DFT results

| Crystal | Space group | Case | Theory | Remark | Result |
|---|---|---|---|---|---|
| alumina trihydrate (Al(OH)3) | P2_12_12_1 | T/K = 300 | r2SCAN | - | median speed (heat carriers) 5.2 km/s |
| Ba3Lu2O5Cl2 | I4/mmm | - | HSE06 | - | calculated least direct gap 5.14 eV; calculated band gap with spin-orbit coupling 5.06 eV |
| CaTiIr2Ga | I-4m2 | - | r2SCAN | - | reflectance (450 nm) 53 %; reflectance (550 nm) 48 %; reflectance (633 nm) 47 %; reflectance (650 nm) 49 % |
| Na3As-type trirubidium antimonide | - | - | r2SCAN+rVV10 with HSE06 band edges | - | n type limit below conduction band -0.84 eV |
| BiB2O4F | P32 | - | r2SCAN | without LO-TO splitting | highest zone-center phonon frequency 1144 cm-1 |
| La3UZr2N6 | C2/m | - | r2SCAN | - | volume 15 Å³/atom |
| ZnGa | Cmcm | - | r2SCAN | - | density 7.01 g/cm³; energy above competing phases 50 meV/atom; cohesive energy 2.11 eV/atom; states at Fermi level 0.27 per eV per atom |
| Ba3Ga2Ge4O14 | P321 | holes | HSE06 + SOC | The holes are so heavy that they may hop rather than move in bands, which the calculation assumes | Seebeck coefficient at 300 K (doping 1e+18 per cm³) 738 μV/K; Seebeck coefficient at 300 K (doping 1e+19 per cm³) 540 μV/K; Seebeck coefficient at 300 K (doping 1e+20 per cm³) 344 μV/K; Seebeck coefficient at 300 K (doping 1e+21 per cm³) 159 μV/K |
| Cs2PbSi | P-42c | temperature: 300 | Boltzmann equation in r2SCAN | - | mean lattice thermal conductivity in r2SCAN at 300 K 0.17 W/(m K); lattice thermal conductivity in its worst direction at 300 K by the Boltzmann equation in r2SCAN 0.16 W/(m K); ratio of the best direction's lattice thermal conductivity to the worst's at 300 K by the Boltzmann equation in r2SCAN 1.10; mean width of the phonons, as a share of their frequency, at 300 K by the Boltzmann equation in r2SCAN 6.03 %; share of the lattice thermal conductivity that is tunnelling between modes at 300 K by the Boltzmann equation in r2SCAN 52.21 % |
| (O2)2Al4(F2)F14 | Pm | - | r2SCAN+rVV10 | the magnetic order is undecided | net magnetic moment 0.0 μB/atom |
| La3Au8Sn3 | Immm | - | r2SCAN | - | formation energy -0.6 eV/atom |
| In2GaPBi2 | P3m1 | - | LDA | - | density of states within about 0.2 eV of the Fermi level 0.144 states/eV per atom |
| HgGa4P4Se | R3m | electrons | r2SCAN + SOC | - | Seebeck coefficient at 900 K (doping 1e+18 per cm³) -596 μV/K; Seebeck coefficient at 900 K (doping 1e+19 per cm³) -408 μV/K; Seebeck coefficient at 900 K (doping 1e+20 per cm³) -250 μV/K; Seebeck coefficient at 900 K (doping 1e+21 per cm³) -117 μV/K |
| MnPd7As2 | I4/mmm | - | r2SCAN | - | field gradient Vzz (Mn) -0.22 ×10²¹ V/m²; field gradient's asymmetry (Mn) 0.00; quadrupole coupling size (Mn) 1.74 MHz; highest NQR line (Mn) 0.521 MHz; field gradient Vzz (As) -1.47 ×10²¹ V/m²; field gradient's asymmetry (As) 0.00 |
| CaPdCuSi2 | I-4m2 | - | r2SCAN | - | field gradient Vzz (Ca) 0.08 ×10²¹ V/m²; field gradient's asymmetry (Ca) 0.00; quadrupole coupling size (Ca) 0.077 MHz; highest NQR line (Ca) 0.017 MHz; field gradient Vzz (Pd) 1.26 ×10²¹ V/m²; field gradient's asymmetry (Pd) 0.00 |
| Y2SiO5 | P21/c | at 600 K | r2SCAN | - | lattice thermal conductivity within one 100 nm grain (a) 1.5 W/(m K); lattice thermal conductivity within one 100 nm grain (b) 1.8 W/(m K); lattice thermal conductivity within one 100 nm grain (c) 1.8 W/(m K) |
| SrGa4O7 | C2/c | XPS Ga 2p3/2 signal | HSE06 | - | binding energy from the valence band top 1111.98 eV |
| manganese(II) metasilicate (MnSiO3) | C2/c | - | HSE06 with independent particles | - | Abbe number on HSE06's bands 58.8; electronic permittivity by independent particles on HSE06's bands 2.86; absorption coefficient at 193 nm on HSE06's bands 5.62 per μm |
| CuZnP2O7 | C2 | - | HSE06 | - | electronic permittivity 3.04; refractive index 1.74; birefringence 0.074; reflectance below the gap 0.074; electronic polarisability 11.5 Å³ per formula unit |
| film of Mg3P2(110) on cubic C(110) | - | - | r2SCAN+rVV10 | - | shortest distance across 1.91 Å |
| FeAs4 | C2221 | O on As's site, site 8c at 0.22 0.48 0.7, in the growth that favours it most | r2SCAN with HSE06 band edges | - | formation energy with Fermi level at valence band top (charge -1) 2.92 eV |
| (112)-oriented Pd7In surface | I4/mmm | - | r2SCAN | - | surface energy 1.6 J/m2 |
| Fe3NiIr2 | Cmmm | - | r2SCAN | - | log moment slope with log volume 0.67; hydrostatic bulk modulus 225 GPa |
| ScGeSb | P4/nmm | - | PET-OMat-S (machine-learned potential) | without LO-TO splitting | highest zone-center phonon frequency 200 cm-1 |
| diindium pentatelluride (In2Te5) | C2/m | - | r2SCAN and r2SCAN+rVV10 | - | electronic permittivity 12.1; ionic permittivity 42.6; refractive index 3.48; birefringence 1.067; reflectance below the gap 0.307; electronic polarisability 45.6 Å³ per formula unit |
| Cs2SeCl6 | Fm-3m | - | r2SCAN+rVV10 | - | mean phonon frequency (Cs) 58 cm-1; mean phonon frequency (Se) 186 cm-1; mean phonon frequency (Cl) 151 cm-1 |
| La2WO6 | I-42m | - | G0W0@r2SCAN | - | calculated excess of the least direct gap over the band gap by G0W0, before the exciton 0.16 eV |
| LaRhGa | P4/nmm | - | r2SCAN | - | colour CIELAB (L*) 78; colour CIELAB (a*) -2; colour CIELAB (b*) 3; colour CIELAB (C*) 3 |
| In0.4375Al0.0625Ga0.5As–InP heterointerface, pseudomorphic on InP(001) | - | - | HSE06 + SOC | - | electron barrier from the first layer into the second 0.205 eV; hole barrier from the first layer into the second 0.428 eV; calculated first layer's gap 0.751 eV; calculated second layer's gap 1.384 eV |
| LaAlCO | P6_3mc | - | vdW-DF2 | - | lowest optical phonon at the zone centre (negative if imaginary) 76.69 cm⁻¹ |
| Ni2AuSn | Fm-3m | - | r2SCAN | metallic, and in good metals electrons carry most of the heat | bulk over shear modulus 5.81; longitudinal sound speed 4.06 km/s; transverse sound speed 1.52 km/s; mean sound speed 1.73 km/s; Debye temperature 211 K; minimum lattice thermal conductivity 0.67 W/(m K) |
| YZnNiSn2 | I-4m2 | - | PBEsol | - | lowest optical phonon at the zone centre (negative if imaginary) -54.17 cm⁻¹ |